compound & space group & method & result \\
\hline
Na3CrF6 & R-3 & r2SCAN+U & unit-cell volume (hexagonal axes) 378.3 Å³; number of atoms in the cell 30 \\
zirconium nickel germanide (Zr$_3$NiGe$_3$) & C2/m & r²SCAN & cell volume (Z = 4) 487.5 Å³ \\
hexagonal-diamond Ge & P63/mmc & PET-OMAD-S (machine-learned potential) & cell volume V (4 atoms) 91.08 Å³ \\
SrTh2As3 & Immm & r2SCAN+rVV10 & conventional cell volume (Z = 2) 336.5 Å³; volume per atom 28.04 Å³ \\
In$_4$Al$_2$Sb$_3$As$_3$ & P3m1 & PET-MAD-S 1.6 (machine-learned potential) & unit cell volume 355.9 Å³; number of formula units Z 1 \\
BaSrHfTiO6 & F-43m & PET-OMat-S (machine-learned potential) & cell volume 542.6 Å³; number of atoms in the cell 40 \\
VFe3 & Fm-3m & r²SCAN & unit cell volume (16 atoms) 193.4 Å³; volume per atom 12.09 Å³ \\
sodium strontium cadmium antimonide (Na$_2$SrCdSb$_2$) & Pmc2$_1$ & r²SCAN & volume of the conventional unit cell (12 atoms) 354.9 Å³ \\
Sc$_4$Pt$_3$Zn intermetallic & P4/mmm & GGA-PBEsol & cell volume 139.4 Å³; number of atoms in the cell 8 \\
MgCu2SnS4 & P-42m & SOGGA & cell volume V (Z = 1) 159.9 Å³ \\
Ru$_2$IrRhCo$_5$Pt & Cm & GGA-PBEsol & unit cell volume 245.6 Å³; number of atoms in the cell 20 \\
CsCl-type LiCl & - & GGA-PBEsol & conventional cell volume (Z = 1) 33.61 Å³ \\
orthorhombic Ta68CsS8 & Cmmm, orthorhombic & r²SCAN & volume of the unit cell (Z = 2) 2851 Å³ \\
C$_{14}$H$_{18}$N$_3$OP & Cmc2$_1$ & r2SCAN+rVV10 & conventional cell volume 1311 Å³; number of atoms in the cell 148 \\
Zn$_2$SnGeO$_6$ & R3 & r²SCAN & cell volume (hexagonal axes, 30 atoms) 310.5 Å³ \\
Pt2Mo-type VNi2 & Immm & PET-OMat-S (machine-learned potential) & unit cell volume (6 atoms) 68.50 Å³; volume per atom 11.42 Å³ \\
CoPt$_2$Ni intermetallic & P2/m & EAM (force field) & cell volume (4 atoms) 51.15 Å³ \\
barium zirconium titanium oxide (Ba$_2$ZrTiO$_6$) & Fm-3m & optB88-vdW & unit cell volume 563.6 Å³; number of atoms in the cell 40 \\
LiHCO$_3$ & Cc & HSE & conventional cell volume (Z = 4) 235.9 Å³ \\
Ni2CuSb & Fm-3m & BLYP & conventional cell volume 231.9 Å³; number of formula units Z 4 \\
MgCdW2O6 & R3 & PET-OMAD-S (machine-learned potential) & cell volume V (hexagonal axes) 339.3 Å³; number of formula units Z 3 \\
PdCu$_7$In$_4$ intermetallic & P-3m1 & r²SCAN & conventional cell volume (Z = 1) 180.3 Å³; volume per atom 15.02 Å³ \\
tungsten molybdenum sulfide (WMoS$_4$) & R3m & PBE+D3(BJ) & volume of the conventional unit cell (hexagonal axes) 310.9 Å³; number of formula units Z 3 \\
Ga$_2$AlP$_2$Sb & I-4m2 & SCAN & unit cell volume (Z = 2) 273.9 Å³ \\